DFT results

Formula & Symmetry & Functional & ΔE_F* (r2SCAN) [eV] \\
\hline
(1 1 0) dinickel nitride surface & #123 & r²SCAN & 0.083 \\